{"formula": "tetragonal Ta₅MoSi₄", "sg": "P4/m, No. 83", "xc": "PBEsol", "cell volume V [Å³]": 152.6, "number of formula units Z": 1, "volume per atom [Å³]": 15.26}
{"formula": "orthorhombic ZnSnSiO₅", "sg": "Pnnm, No. 58", "xc": "r²SCAN", "cell volume V (Z = 4) [Å³]": 414.4}
{"formula": "AgCu3O4", "sg": "P2/m", "xc": "HSE06", "cell volume V [Å³]": 187.5, "number of atoms in the cell": 16}
{"formula": "rhombohedral Hf₆InN", "sg": "R3̄, No. 148", "xc": "r²SCAN", "cell volume V (hexagonal axes) [Å³]": 471.3, "number of formula units Z": 3}
{"formula": "Ga3AlN2As2", "sg": "Cm", "xc": "PBE", "cell volume V [Å³]": 280.7, "number of atoms in the cell": 16}
{"formula": "orthorhombic CoNi₅Cu₁₀", "sg": "Cmmm, No. 65", "xc": "r²SCAN", "cell volume V [Å³]": 355.7, "number of atoms in the cell": 32, "volume per atom [Å³]": 11.11}
{"formula": "tetragonal CdZnSiGeAs₄", "sg": "I4̄, No. 82", "xc": "sX-LDA", "cell volume V [Å³]": 361.7, "number of formula units Z": 2}
{"formula": "monoclinic BiMnO₃", "sg": "Cc, No. 9", "xc": "r²SCAN+U", "cell volume V [Å³]": 249.2, "number of atoms in the cell": 20}